Computed values

At the r2SCAN meta-GGA level, KTlO2 (R-3m) shows an average atomic basin volume of potassium from Bader analysis of 17.9 Å³, an average atomic basin volume of thallium from Bader analysis of 16.4 Å³ and an average atomic basin volume of oxygen from Bader analysis of 14.3 Å³.
According to r2SCAN meta-GGA, CLi2N2 (I4/mmm) has a Fröhlich coupling constant α for electrons of 2.11, a polaronic binding energy of a conduction electron of 185 meV, an electron polaron effective mass of 1.2 mₑ, a hole Fröhlich coupling constant of 3.05, a polaron binding energy Ep (holes) of 256 meV and a polaron mass for holes of 2.9 mₑ.
At the r2SCAN meta-GGA level, CuVZn (Cmme) shows an unsigned quadrupole coupling constant (QCC) of Cu of 5.76 MHz, a highest zero-field quadrupole resonance frequency of the Cu nuclei of 2.89 MHz, an electric field gradient (EFG) Vzz at zinc nuclei of 1.42 ×10²¹ V/m², a zinc electric field gradient (EFG) asymmetry parameter of 0.69, an unsigned quadrupole coupling constant (QCC) of Zn of 4.20 MHz and a highest zero-field quadrupole resonance frequency of the Zn nuclei of 1.17 MHz.
At the HSE06 hybrid DFT level, C12H21NO (P-1) shows a calculated band-gap energy of 6.83 eV.
According to DFT (PBEsol), BeCd2Te3 (Cc) has a heat of formation of -0.35 eV/atom.
At the r2SCAN meta-GGA level, In2GaF6 (C2/m) shows a hyperbolic window width of 2.48 eV and an average imaginary part of the interband relative permittivity (800–2500 nm) of 0.00.
According to r2SCAN meta-GGA, LaNi3Rh2 (Cmmm) has a density ρ of 9.45 g/cm3, an energy relative to competing phases of 36 meV/atom, an energy of cohesion of 5.12 eV/atom and a DOS(EF) of 1.00 per eV per atom.
At the Ziman's formula (on r2SCAN's electron-phonon coupling, with PBEsol's spin-orbit correction) level, Li5Sn2 (R-3m) shows a (1/ρ)(dρ/dT) of the phonon-limited resistivity at 300 K in r2SCAN with any SOC correction of 0.379 % per K.